La2Pd6BAs [R-3m] / r2SCAN / unit cell volume (hexagonal axes, 30 atoms): 553.8 Å³
PdCu7Co [#44] / EAM (force field) / volume of the conventional unit cell (18 atoms): 218.4 Å³
La3Y2LuSb3Bi3 [Cm] / HSE06 / cell volume (Z = 2): 786.6 Å³
MoGeSi [Cmmm] / PET-OMat-S (machine-learned potential) / volume of the conventional unit cell (Z = 4): 173.3 Å³
PtTi2 [#139] / r2SCAN / cell volume V: 95.17 Å³ / number of formula units Z: 2 / volume per atom: 15.86 Å³
Nb4AuC2S [P-6m2] / PBEsol / unit cell volume: 111.9 Å³ / number of atoms in the cell: 8 / volume per atom: 13.99 Å³
Sr3VO4 [Pm-3m] / CHGNet 0.3.0 (machine-learned potential) / volume of the conventional unit cell: 128.3 Å³ / number of atoms in the cell: 8
ZrMo2S8 [C2/m] / r²SCAN+rVV10 / unit cell volume (22 atoms): 500.7 Å³
A15 niobium-three-tin [#223] / PBEsol / volume of the conventional unit cell (8 atoms): 145.4 Å³ / volume per atom: 18.18 Å³
Rh7Zr3Si4 [#12] / r2SCAN / volume of the conventional unit cell: 423.4 Å³ / number of formula units Z: 2
SnRh8 [#139] / PBEsol / unit cell volume: 254.5 Å³ / number of formula units Z: 2
Ag2SrTe2 [#139] / PBEsol / unit-cell volume (10 atoms): 264.9 Å³ / volume per atom: 26.49 Å³
SnEuI4 [#10] / r²SCAN+rVV10 / cell volume (Z = 1): 252.8 Å³ / volume per atom: 42.13 Å³
Sc4PAsBi2 [Imma] / PET-OMat-S (machine-learned potential) / unit-cell volume: 749.7 Å³ / number of formula units Z: 4
NbMo2Al12 [Cm] / r2SCAN / conventional cell volume: 481.4 Å³ / number of formula units Z: 2
TaMoAuPt [Pmmm] / rev-vdW-DF2 / unit cell volume (Z = 1): 64.86 Å³
elemental bismuth-V / PBEsol / unit cell volume: 59.90 Å³ / number of atoms in the cell: 2 / volume per atom: 29.95 Å³
CuMoF6 [R-3] / PBEsol / cell volume V (hexagonal axes): 314.3 Å³ / number of atoms in the cell: 24
Zr3PbO4F6 [#225] / SevenNet-0 (machine-learned potential) / cell volume: 1364 Å³ / number of formula units Z: 8
VNb3CN2 [#71] / r²SCAN+rVV10 / volume of the conventional unit cell (Z = 2): 160.6 Å³
Ir2SeSF2 [#6] / vdW-DF3-opt1 / unit cell volume (Z = 1): 98.78 Å³ / volume per atom: 16.46 Å³
AlCuV2 [#156] / PBEsol / volume of the unit cell: 53.09 Å³ / number of formula units Z: 1
CsPbIF2 [P4/mmm] / PBEsol / unit cell volume: 159.0 Å³ / number of atoms in the cell: 5 / volume per atom: 31.81 Å³
Sc2TiRh3 [P4/mmm] / PET-OMat-S (machine-learned potential) / cell volume V: 97.64 Å³ / number of atoms in the cell: 6 / volume per atom: 16.27 Å³
B4BiAsSb2 [#38] / PBEsol / volume of the conventional unit cell: 278.2 Å³ / number of atoms in the cell: 16 / volume per atom: 17.39 Å³
Sn2GeN4 [#11] / r2SCAN / volume of the conventional unit cell: 212.4 Å³ / number of atoms in the cell: 14
ordered Zn0.2Cd0.8Se0.4Te0.6 [#8] / PET-OMat-S (machine-learned potential) / cell volume (20 atoms): 643.6 Å³
CuMoTi2 [#123] / PBEsol / conventional cell volume: 58.87 Å³ / number of atoms in the cell: 4
HfZr3O8 [P-42m] / PBEsol / unit cell volume: 132.3 Å³ / number of formula units Z: 1 / volume per atom: 11.02 Å³
TlBa2SbO6 [Fm-3m] / PBE / volume of the conventional unit cell: 618.8 Å³ / number of formula units Z: 4
ordered Zr0.5Ti0.5O2 [#31] / rigid-ion Morse (force field) / volume of the unit cell (12 atoms): 231.5 Å³ / volume per atom: 19.30 Å³
CdZn3O4 [Cm] / LDA / cell volume V (16 atoms): 194.8 Å³